Calculated properties

Within r2SCAN with spin–orbit coupling, electrons in TiP-type HfAs [P63/mmc] (remark: The undoped crystal's own electrons and holes change the coefficient by 10 μV/K or more up to 10²¹ per cm³ at 300 K, up to 10²¹ at 600 K and up to 10²¹ at 900 K, and the second set's often at heavier doping and lower temperature too. Those values hang on the overlap, and on giving electrons and holes the same relaxation time. r2SCAN can close a real gap. HSE06 gives these bands no gap) is found to have a Seebeck coefficient at 900 K (doping 1e+18 per cm³) of -26 μV/K, a Seebeck coefficient at 900 K (doping 1e+19 per cm³) of -26 μV/K, a Seebeck coefficient at 900 K (doping 1e+20 per cm³) of -27 μV/K and a Seebeck coefficient at 900 K (doping 1e+21 per cm³) of -37 μV/K.

Within r2SCAN shifted to the HSE06 gap with spin–orbit coupling, RbPb2LaBr8 [P2/m] is found to have a refractive index at long wavelengths of 1.98, an electronic permittivity of 3.94, a refractive index at 589 nm of 2.08, a birefringence at long wavelengths of 0.074, a birefringence at 589 nm of 0.086 and a Abbe number of 13.

Within DFT-r2SCAN, trigonal LiRuF$_6$ [P312] (+2.4% biaxial (0001) strain at constant perpendicular cell length) is found to have a lowest optical phonon at the zone centre (negative if imaginary) of 121.0 cm⁻¹.

hexagonal Pd$_6$Sn$_2$As [P$\bar{6}$2m] was studied in PBEsol with spin–orbit coupling, where its electron phonon coupling lambda equals 0.24, its three lowest branches share of lambda equals 50 %, its superconducting temperature equals 0.00 K, its superconducting temperature anisotropic equals 0.00 K, its Sommerfeld coefficient with phonon enhancement equals 5.0 mJ/(K² mol of formula units) and its states of both spins at Fermi level equals 0.19 per eV per atom.

Within DFT-r2SCAN, orthorhombic MgCdPdO$_4$ [Imma] is found to have a field gradient Vzz (Mg) of 2.06 ×10²¹ V/m², a field gradient's asymmetry (Mg) of 0.60, a quadrupole coupling size (Mg) of 9.90 MHz, a highest NQR line (Mg) of 2.80 MHz, a field gradient Vzz (Cd) of -7.87 ×10²¹ V/m² and a field gradient's asymmetry (Cd) of 0.57.

Within DFT-r2SCAN, tetragonal Pd$_3$Ge [I4/mcm] is found to have a formation energy of -0.4 eV per atom.

Within PBE0, of the electrons alone, at long wavelengths, MgAl2O4 spinel [Fd-3m] is found to have a refractive index of 1.692 and a birefringence of 0.000. Measurements on MgAl2O4 (Fd-3m) find a refractive index of 1.72 (mean index).

Within r2SCAN+rVV10, hexagonal HfSe [P6$_3$/mmc] is found to have a formation energy of -1.1 eV per atom.

Within r2SCAN+U+rVV10, triclinic KPbFe$_2$I$_8$ [P1] is found to have a net magnetic moment of 0.0 μB per atom.

In on Hf's site next to Mg on Hf's site in monoclinic HfO2 [P21/c] was studied in PBE0 (remark: the host may rearrange around In_Hf–Mg_Hf(+2); the host may rearrange around In_Hf(+1); the host may rearrange around Mg_Hf(+1)), where its binding energy (positive if they attract) (In_Hf(+1) + Mg_Hf(+1) → In_Hf–Mg_Hf(+2)) equals 0.70 eV.

rhombohedral CaMn$_2$SnO$_6$ [R3] was studied in r2SCAN+U and HSE06 (remark: signs depend on the cell's orientation), where its piezoelectric strain coefficient (d11) equals -0.7 pC/N, its piezoelectric strain coefficient (d14) equals -3.5 pC/N, its piezoelectric strain coefficient (d15) equals 4.9 pC/N, its piezoelectric strain coefficient (d22) equals -0.2 pC/N, its piezoelectric strain coefficient (d31) equals -1.0 pC/N and its piezoelectric strain coefficient (d33) equals 7.4 pC/N.

C26H28CoN2O10 [P-1] was studied in r2SCAN+rVV10, where its Curie Weiss temperature equals -0.64 K.

Ba5SnTe6 [C2/m] was studied in r2SCAN+rVV10 shifted to the HSE06 gap, where its refractive index at 589 nm (along b) equals 2.87, its refractive index at 589 nm (at 30° from a) equals 2.87 and its refractive index at 589 nm (at 11° from c) equals 2.88.

Within DFT-HSE06, trigonal Nb$_3$SeI$_6$Br [P3m1] is found to have a theoretical band gap of 1.2 eV.

cubic Ca$_5$Pd$_6$Si$_6$ [Im$\bar{3}$m] was studied in DFT-r2SCAN, where its mean Bader charge (Ca) equals 1.41 e, its mean Bader charge (Pd) equals -0.86 e and its mean Bader charge (Si) equals -0.32 e.

C17H18O3S [P-1] was studied in r2SCAN+rVV10, where its energy above hull equals 217 meV/atom, its cohesive energy equals 4.86 eV/atom and its density equals 1.43 g/cm³.

Within DFT-r2SCAN, cubic Zr$_6$Cu$_{16}$Al$_7$ [Fm$\bar{3}$m] is found to have a mean Bader charge (Zr) of 1.40 e, a mean Bader charge (Cu) of -1.12 e and a mean Bader charge (Al) of 1.36 e.

Within r2SCAN+rVV10 with HSE06 band edges, the YTaO$_4$(11$\bar{1}$)/BaS$_3$(001) heterointerface, coincidence cell 2 is found to have a valence offset (film less substrate) of -1.90 eV and a conduction offset (film less substrate) of 1.28 eV.

Within DFT-r2SCAN, monoclinic Co$_5$Pd [C2/m] is found to have an elastic constant (C44) of 144 GPa, an elastic constant (C55) of 84.8 GPa, an elastic constant (C66) of 132 GPa, an elastic constant (C15) of 32.8 GPa, an elastic constant (C25) of -5.6 GPa and an elastic constant (C35) of -31.7 GPa.

Within DFT-r2SCAN, monoclinic Gd$_2$B$_5$ [P2$_1$/c] is found to have a resistivity times mean free path along worst axis of 75.3 ×10⁻¹⁶ Ω m².

monoclinic bismuth niobate [P2/c] was studied in TASK, where its hole mass (harmonic mean over directions) equals 0.865 m_e.

Sr2Ag4Sb3As [P-4m2] was studied in r2SCAN+rVV10, where its interband ε2 (0.5 eV) equals 37, its interband ε2 (0.75 eV) equals 28, its interband ε2 (1 eV) equals 12, its interband ε2 (1.25 eV) equals 7.5, its interband ε2 (1.5 eV) equals 5.3 and its interband ε2 (2 eV) equals 6.9.

TiNi4 [R-3m] was studied in DFT-r2SCAN, where its elastic constant C13 equals 122.8 GPa, its elastic constant C33 equals 345.8 GPa, its elastic constant C44 equals 55.44 GPa, its largest spin moment on one atom equals 0.783 μB, its Poisson's ratio (Hill average) equals 0.346 and its longitudinal speed of sound in a polycrystal equals 5.657 km/s.

hexagonal samarium oxide [P$\bar{3}$m1] (300 K) was studied in DFT-r2SCAN, where its frequency below which heat is carried (50%) equals 68 cm-1 and its frequency below which heat is carried (90%) equals 290 cm-1.